Simulation summary

MgAgAs-type NiErSb
functional: PBEsol
unit-cell volume (Z = 4): 244.3 Å³
volume per atom: 20.36 Å³

bismuth oxyselenide (R3̄m)
functional: PBE+D3(BJ)
unit-cell volume (hexagonal axes, 15 atoms): 303.1 Å³

MoSbBr (P6̄m2)
functional: PBE+D3(BJ)
unit-cell volume: 129.6 Å³
number of formula units Z: 2

TiVGe2 (Pmm2)
functional: PET-OMat-S (machine-learned potential)
unit-cell volume (4 atoms): 61.70 Å³

Pt₂HfY (P4/mmm)
functional: SOGGA
unit-cell volume: 76.57 Å³
number of formula units Z: 1

Cr2CN (P4/mmm)
functional: r2SCAN
remark: not the ground state; doubtful
unit-cell volume: 35.99 Å³
number of formula units Z: 1
volume per atom: 8.998 Å³

CdY (R3̄m)
functional: PBEsol
unit-cell volume (hexagonal axes, Z = 3): 150.8 Å³
volume per atom: 25.14 Å³

PtCa₂O₄ (Pbam)
functional: r2SCAN
unit-cell volume: 175.6 Å³
number of formula units Z: 2

HgZnSeS (R3m)
functional: r2SCAN
unit-cell volume (hexagonal axes): 291.4 Å³
number of formula units Z: 3
volume per atom: 24.28 Å³

ScSr2TaO6 (Pmm2)
functional: PBEsol
unit-cell volume (10 atoms): 132.2 Å³

In₄CoCu₁₁S₁₆ (P4̄m2)
functional: r²SCAN+rVV10
unit-cell volume (32 atoms): 606.1 Å³

GaBNP (P6̄m2)
functional: optB88-vdW
unit-cell volume: 62.57 Å³
number of formula units Z: 1
volume per atom: 15.64 Å³

Sn₂ZrHf₅Ge (Amm2)
functional: SevenNet-0 (machine-learned potential)
unit-cell volume (18 atoms): 388.7 Å³
volume per atom: 21.59 Å³

Al₅AgSe₅S₃ (P4̄3m)
functional: HSE06
unit-cell volume (56 atoms): 1153 Å³

CsUF6 (R-3)
functional: r²SCAN+U
unit-cell volume (hexagonal axes): 462.2 Å³
number of atoms in the cell: 24

carborundum (P6̄m2)
functional: LDA
unit-cell volume: 51.71 Å³
number of atoms in the cell: 4

ZnRh₂H₂ (Imm2)
functional: PBEsol
unit-cell volume (Z = 2): 89.90 Å³
volume per atom: 8.990 Å³

Ga₂AsSb (Pmm2)
functional: MACE-MPA-0 (machine-learned potential)
unit-cell volume: 320.0 Å³
number of atoms in the cell: 12

Dy₂C₃N₆ (C2/m)
functional: rev-vdW-DF2
unit-cell volume: 278.1 Å³
number of atoms in the cell: 22

Zn₂Sc (I4₁/amd)
functional: PET-OMat-S (machine-learned potential)
unit-cell volume: 415.0 Å³
number of formula units Z: 8

SnCa₂SiO₆ (C2/m)
functional: WC
unit-cell volume: 217.4 Å³
number of atoms in the cell: 20

OsHfN₄ (Cmcm)
functional: r²SCAN+rVV10
unit-cell volume: 338.6 Å³
number of atoms in the cell: 24
volume per atom: 14.11 Å³

La3SbO7 (Cmcm)
functional: r²SCAN+rVV10
unit-cell volume: 653.8 Å³
number of atoms in the cell: 44

TiRuCoP2 (I-4m2)
functional: r2SCAN
unit-cell volume: 129.9 Å³
number of formula units Z: 2
volume per atom: 12.99 Å³